Computed values

With r2SCAN, we obtain for FeCoSi4 (R-3m) an enthalpy of formation of -0.24 eV atom⁻¹. Calculations on Y2IrAl (P21/m) with r2SCAN yield an yttrium 4d density of states at the Fermi energy per eV per yttrium atom of 0.72, an iridium 5d density of states at the Fermi energy per eV per iridium atom of 0.31 and an aluminum 3p density of states at the Fermi energy per eV per aluminum atom of 0.74. Calculations on BaSiN2 (I-42d) (biaxial ε_∥ = +2.4%, (110) plane) with PET-OMat-S (machine-learned potential) yield a lowest zone-center optical phonon frequency (negative if imaginary) of 62.42 1/cm. Calculations on HgGaAlSiAs4 (I-4) with HSE06 yield a theoretical E_gap of 0.92 eV. With r2SCAN+rVV10, we obtain for amorphous Si50Li23Al15Sr12 oxide (remark: a learned potential made the glass) a Cahill-Watson-Pohl minimum thermal conductivity at T = 300 K of 1.0 W/(m K), a κ_min (Cahill-Pohl, high-T limit) of 1.2 W/(m K), a compressional wave velocity of 5.66 km/s and a transverse sound velocity v_t of 3.20 km/s. Calculations on Ca3ZnCd3 (Imm2) with optB88-vdW yield an enthalpy of formation of -0.37 eV atom⁻¹. With PET-OMat-S (machine-learned potential), we obtain for Cs2HfClBr5 (I4mm) a lowest zone-center optical phonon frequency (negative if imaginary) of 16.49 1/cm. With r2SCAN, we obtain for NpRu2Si2 (I4/mmm) a D(E_F) with spin-orbit interaction of 0.51 per eV per atom.